{"formula": "Ga₂AlNSb₂", "sg": "P3m1, trigonal", "xc": "PBEsol", "unit cell volume (Z = 1) [Å³]": 136.2}
{"formula": "ZrPdAu2", "sg": "Pmmn", "xc": "r2SCAN", "unit cell volume (Z = 2) [Å³]": 139.9, "volume per atom [Å³]": 17.49}
{"formula": "Y₆Pt₂Al", "sg": "Immm, orthorhombic", "xc": "r2SCAN", "unit cell volume (36 atoms) [Å³]": 949.3}
{"formula": "Li₇BiS₂", "sg": "C2/m, monoclinic", "xc": "r2SCANh", "conventional cell volume (Z = 4) [Å³]": 681.2, "volume per atom [Å³]": 17.03}
{"formula": "MgZn2S3", "sg": "P3m1", "xc": "PET-OMAD-S (machine-learned potential)", "unit cell volume (Z = 1) [Å³]": 121.7, "volume per atom [Å³]": 20.28}
{"formula": "Mg₈Sb₃AsN₂", "sg": "Amm2, orthorhombic", "xc": "PET-OMAD-S (machine-learned potential)", "conventional cell volume (28 atoms) [Å³]": 525.1, "volume per atom [Å³]": 18.75}
{"formula": "LuSe₂", "sg": "C2/m, monoclinic", "xc": "optB88-vdW", "unit-cell volume (Z = 4) [Å³]": 306.5, "volume per atom [Å³]": 25.54}
{"formula": "KScN₂I₂", "sg": "P4/mbm, tetragonal", "xc": "PBEsol", "cell volume [Å³]": 355.9, "number of atoms in the cell": 12, "volume per atom [Å³]": 29.66}